Crystal; Space group; Case; Method; Remark; Result
orthorhombic Ti2CaO5; Pmmn, orthorhombic; hole carriers; r2SCAN + spin-orbit coupling; -; "maximum power factor divided by relaxation time at room temperature 19 ×10¹⁰ W/(m K² s); maximum power factor divided by relaxation time at 600 K 29 ×10¹⁰ W/(m K² s); maximum power factor divided by relaxation time at 900 K 31 ×10¹⁰ W/(m K² s)"
orthorhombic CuYSrTeS2; Cmcm, orthorhombic; hole carriers; HSE06 + spin-orbit coupling; -; "maximum power factor divided by relaxation time at room temperature 10 ×10¹⁰ W/(m K² s); maximum power factor divided by relaxation time at 600 K 19 ×10¹⁰ W/(m K² s); maximum power factor divided by relaxation time at 900 K 27 ×10¹⁰ W/(m K² s)"
triclinic ordered Hf0.25Zr0.75O2; P-1, triclinic; electron carriers; r2SCAN + spin-orbit coupling; -; "maximum power factor divided by relaxation time at room temperature 8.7 ×10¹⁰ W/(m K² s); maximum power factor divided by relaxation time at 600 K 19 ×10¹⁰ W/(m K² s); maximum power factor divided by relaxation time at 900 K 29 ×10¹⁰ W/(m K² s)"
orthorhombic TiLaO2N; I212121, orthorhombic; hole carriers; r2SCAN + spin-orbit coupling; -; "maximum power factor divided by relaxation time at room temperature 14 ×10¹⁰ W/(m K² s); maximum power factor divided by relaxation time at 600 K 28 ×10¹⁰ W/(m K² s); maximum power factor divided by relaxation time at 900 K 41 ×10¹⁰ W/(m K² s)"
ruarsite (RuAsS); -; electron carriers; r2SCAN + spin-orbit coupling; The undoped crystal's own electrons and holes change the coefficient by 10 μV/K or more up to 10¹⁹ per cm³ at 900 K, and the second set's often at heavier doping and lower temperature too. Those values hang on the gap, and on giving electrons and holes the same relaxation time. r2SCAN usually makes a gap too narrow. HSE06 gives these bands a gap of 1.51 eV; "maximum power factor divided by relaxation time at room temperature 9.8 ×10¹⁰ W/(m K² s); maximum power factor divided by relaxation time at 600 K 30 ×10¹⁰ W/(m K² s); maximum power factor divided by relaxation time at 900 K 45 ×10¹⁰ W/(m K² s)"
monoclinic Ti5BaO11; P21/c, monoclinic; electron carriers; r2SCAN + spin-orbit coupling; -; "maximum power factor divided by relaxation time at room temperature 5.4 ×10¹⁰ W/(m K² s); maximum power factor divided by relaxation time at 600 K 7.7 ×10¹⁰ W/(m K² s); maximum power factor divided by relaxation time at 900 K 8.0 ×10¹⁰ W/(m K² s)"
trigonal WAlScO6; P-31c, trigonal; hole carriers; r2SCAN + spin-orbit coupling; -; "maximum power factor divided by relaxation time at room temperature 23 ×10¹⁰ W/(m K² s); maximum power factor divided by relaxation time at 600 K 40 ×10¹⁰ W/(m K² s); maximum power factor divided by relaxation time at 900 K 43 ×10¹⁰ W/(m K² s)"
La2Ti2O7; C2/m; holes; r2SCAN + spin-orbit coupling; -; "maximum power factor divided by relaxation time at room temperature 16 ×10¹⁰ W/(m K² s); maximum power factor divided by relaxation time at 600 K 23 ×10¹⁰ W/(m K² s); maximum power factor divided by relaxation time at 900 K 25 ×10¹⁰ W/(m K² s)"
cubic perovskite RbPbF3; Pm-3m; holes; r2SCAN + spin-orbit coupling; -; "maximum power factor divided by relaxation time at room temperature 2.3 ×10¹⁰ W/(m K² s); maximum power factor divided by relaxation time at 600 K 6.5 ×10¹⁰ W/(m K² s); maximum power factor divided by relaxation time at 900 K 12 ×10¹⁰ W/(m K² s)"
Sr2Zn3O5; Immm; electrons; HSE06 + spin-orbit coupling; -; "maximum power factor divided by relaxation time at room temperature 2.4 ×10¹⁰ W/(m K² s); maximum power factor divided by relaxation time at 600 K 6.5 ×10¹⁰ W/(m K² s); maximum power factor divided by relaxation time at 900 K 13 ×10¹⁰ W/(m K² s)"
monoclinic BaPdSe2O6; C2/c, monoclinic; electron carriers; r2SCAN + spin-orbit coupling; -; "maximum power factor divided by relaxation time at room temperature 17 ×10¹⁰ W/(m K² s); maximum power factor divided by relaxation time at 600 K 24 ×10¹⁰ W/(m K² s); maximum power factor divided by relaxation time at 900 K 27 ×10¹⁰ W/(m K² s)"
tetragonal SnBeAg2Se4; I-42m, tetragonal; electron carriers; r2SCAN + spin-orbit coupling; The undoped crystal's own electrons and holes change the coefficient by 10 μV/K or more up to 10¹⁹ per cm³ at 600 K and up to 10¹⁹ at 900 K, and the second set's often at heavier doping and lower temperature too. Those values hang on the gap, and on giving electrons and holes the same relaxation time. r2SCAN usually makes a gap too narrow. HSE06 gives these bands a gap of 0.64 eV; "max. power factor/τ (Seebeck magnitude ≥ 100 μV/K, T = 300 K) 1.1 ×10¹⁰ W/(m K² s); max. power factor/τ (Seebeck magnitude ≥ 100 μV/K, T = 600 K) 14 ×10¹⁰ W/(m K² s)"